Simulation summary

compound & symmetry & method & result \\
\hline
intermetallic Mn3Rh4Cu & Pmmm & DFT (r2SCAN) & mean Bader basin volume V_Bader of Mn 10.2 Å3; mean Bader basin volume V_Bader of Rh 16.8 Å3; mean Bader basin volume V_Bader of Cu 10.9 Å3 \\
intermetallic NbPt9Cu2 & P4/mmm & DFT (r2SCAN) & mean Bader basin volume V_Bader of Nb 11.2 Å3; mean Bader basin volume V_Bader of Pt 16.3 Å3; mean Bader basin volume V_Bader of Cu 10.1 Å3 \\